Simulation summary

formula  space group  system  theory  remark  result
Y3GaC  Pm-3m  -  PBEsol  doubtful: differences from other cells or methods may come from unequal k-meshes, smearings or other settings  frequency of the lowest Γ-point optical mode (negative values denote imaginary frequencies) 90.15 1/cm
BeNaAgSiSe4  I-4  -0.8% uniaxial strain along [110]  PBEsol  -  frequency of the lowest Γ-point optical mode (negative values denote imaginary frequencies) 36.04 1/cm; ⟨ε∞⟩ 6.931; static refractive index n(0) averaged over directions 2.633
GeSb2Se4  R-3m  at 1 GPa  LDA  -  frequency of the lowest Γ-point optical mode (negative values denote imaginary frequencies) 46.63 1/cm
PdAl2  Fm-3m  -  PBEsol  -  frequency of the lowest Γ-point optical mode (negative values denote imaginary frequencies) 242.5 1/cm